Simulation summary

- MgB2 (10-10) [P6/mmm] on InN (0001)A [P63mc]: r2SCAN+rVV10 shortest film–substrate distance 1.49 Å, interface dipole -0.593 eV
- YMgTl (space group P-62m): DFT (r2SCAN) (remark: metallic, and in good metals electrons carry most of the heat) Pugh ratio (K/G) 1.33, longitudinal wave velocity 4.15 km/s, transverse wave speed c_T 2.55 km/s, mean sound velocity v_m 2.81 km/s, Debye temperature (Θ_D) 285 K, minimum lattice thermal conductivity κ_min 0.60 W/m-K
- Rb2Mn(SO4)2·6H2O (space group P21/c), (1 0 -2) slab, top layer H, then H and H: r2SCAN+U shift of the outer H atoms toward the vacuum, relative to the slab midplane -1.03 Å
- N3 Pr3 Se2 Si1 (space group R-3): DFT (r2SCAN) splitting of the top two valence bands 0.00 eV
- Mn2 Na2 Te6 V1 (space group C2/m): r2SCAN+rVV10 size of the Mn NMR quadrupolar coupling C_Q 1.54 MHz, highest pure quadrupole resonance frequency of manganese 0.458 MHz, electric field gradient V_zz at V -1.56 ×10²¹ V/m², vanadium electric field gradient (EFG) asymmetry parameter 0.22, size of the V NMR quadrupolar coupling C_Q 1.96 MHz, highest pure quadrupole resonance frequency of vanadium 0.419 MHz
- Ba2 F6 O1 Ti1 (space group Cc): DFT (r2SCAN) (remark: signs depend on the cell's orientation) linear electro-optic coefficient r33 14.4 pm/V, linear electro-optic coefficient r11 -9.23 pm/V, linear electro-optic coefficient r31 -8.81 pm/V, linear electro-optic coefficient r51 7.80 pm/V, linear electro-optic coefficient r53 -6.75 pm/V, linear electro-optic coefficient r13 5.36 pm/V
- NaZnAlF6 (space group P-31c): r2SCAN shifted to the HSE06 gap refractive index perpendicular to the c axis at 589 nm 1.39, refractive index along the c axis at 589 nm 1.37
- IrSiS (space group P21): DFT (r2SCAN) C11 337 GPa, C12 84.2 GPa, C13 95.3 GPa, C22 378 GPa, C23 84.5 GPa, C33 356 GPa
- Gd5 La3 O12 (space group I212121), (0 1 1) slab, top layer GdO, then O, from the bulk band edges: hybrid DFT (HSE06) CBM depth below vacuum 0.28 eV
- Al1 Mg3 Ni4 (space group P4/mmm): DFT (r2SCAN) CIE L* 76, colour parameter a* 4, b* value 4, CIE 1976 a,b chroma 6
- Hg1 Na2 O4 Si1 (space group Pc): HSEsol theoretical E_g^dir 3.24 eV, theoretical energy gap including spin-orbit interaction 3.13 eV, volumetric mass density 5.12 g/cc, signed distance to the hull of all other phases (positive above) 28 meV per atom
- Cu2Sb-type MnAlGe (space group P4/nmm), Li substituting for Al, 1 in 8: BEEF-vdW (remark: doubtful: it includes the strain energy of another functional's geometry) substitutional energy -0.13 eV